Computed values

formula; symmetry; system; functional; remark; result; experimental value
AuIn3Ir2Y3; P-62m, hexagonal; -; DFT-r2SCAN; -; "resistivity at 300 K (a) 70 μΩ cm; resistivity at 300 K (c) 24 μΩ cm"; -
Mn4VW; F-43m, cubic; -; DFT-r2SCAN; -; "permittivity at 633 nm (ε1) 6.1; permittivity at 633 nm (ε2) 33"; -
Ag4GaTe5; I4/m, tetragonal; -; r2SCAN+rVV10; -; resistivity times mean free path along worst axis 17.2 ×10⁻¹⁶ Ω m²; -
R3m BaTiO3(11-20) on Fm-3m BaO(100); -; -; r2SCAN+rVV10 with HSE06 band edges; -; "valence offset (film less substrate) -1.66 eV; conduction offset (film less substrate) -1.22 eV"; -
h-BN; P63/mmc; Al on B's site next to N on B's site; DFT-r2SCAN; "some electrons of Al_B–N_B(-2) may be the host's own; the host may rearrange around Al_B–N_B(-2)"; metastable transition level above valence band (-1/-2) 3.76 eV; -
Y2ScZn6; P6/mmm; -; DFT-r2SCAN; metallic, and in good metals electrons carry most of the heat; "bulk over shear modulus 1.53; longitudinal sound speed 4.92 km/s; transverse sound speed 2.91 km/s; mean sound speed 3.22 km/s; Debye temperature 359 K; minimum lattice thermal conductivity 0.84 W/(m K)"; -
O7Ti2Tl6; C2/m, monoclinic; -; r2SCAN+rVV10; -; magnetic moment 0.00 μB per atom; -
Pd (111)/TiO2 (001) (anatase structure) interface; -; -; r2SCAN+rVV10 with HSE06 band edges; -; electron barrier 0.66 eV; Pd on TiO2: Schottky barrier for electrons 0.67 eV (initial value in air, before hydrogen exposure)